Compound & Symmetry & Theory & C44 [GPa] & C55 [GPa] & C66 [GPa] \\
\hline
Ba2Pd2Al & Fdd2 & DFT-r2SCAN & 17.3 & 9.7 & 22.2 \\